## BeAl2SiO6 in P42/nmc
hybrid DFT (HSE06) results
calculated least direct gap: 7.88 eV